trigonal BaSr2Br6 (10-11) (P-31m) / r2SCAN+rVV10 (remark: about 0.6 eV more on a face of like energy) / surface semilocal electron affinity: 2.30 eV / surface semilocal ionisation energy: 7.38 eV